Computed values

cubic NaYOsH$_{6}$ [F$\bar{4}$3m, no. 216] by PET-MAD-S 1.6 (machine-learned potential) -> cell volume V (36 atoms) 350.6 Å³
rock-salt columbium carbide [Fm$\bar{3}$m, no. 225] by r²SCAN -> cell volume (8 atoms) 90.01 Å³, volume per atom 11.25 Å³
orthorhombic TiNbAl$_{4}$ [Amm2, no. 38] by PET-OMAD-S (machine-learned potential) -> unit cell volume 191.5 Å³, number of formula units Z 2
monoclinic SiGe [Cm, no. 8] by PBE -> unit-cell volume 353.9 Å³, number of formula units Z 8
CaSiTeO6 [P312] by optPBE-vdW -> unit-cell volume 110.0 Å³, number of atoms in the cell 9, volume per atom 12.22 Å³
cubic CuZr [Pm$\bar{3}$m, no. 221] by EAM (force field) -> conventional cell volume (2 atoms) 32.47 Å³, volume per atom 16.23 Å³
orthorhombic TiMoSi$_{4}$ [F222, no. 22] by PET-OMat-S (machine-learned potential) -> unit cell volume (Z = 4) 331.5 Å³
trigonal Zr$_{10}$Pb$_{3}$B$_{14}$Bi [P3m1, no. 156] by r²SCAN -> cell volume V (Z = 1) 395.1 Å³
rhombohedral AlSiS$_{3}$ [R$\bar{3}$, no. 148] by HSE06+D3 -> volume of the unit cell (hexagonal axes, Z = 6) 548.7 Å³
monoclinic PS [C2/m, no. 12] by rVV10 -> cell volume (8 atoms) 182.7 Å³
trigonal Hg$_{13}$Te$_{2}$ [P$\bar{3}$m1, no. 164] by r2SCAN+rVV10 -> cell volume 425.1 Å³, number of atoms in the cell 15
La2C3 [I-43d] by r²SCAN -> unit-cell volume 689.6 Å³, number of atoms in the cell 40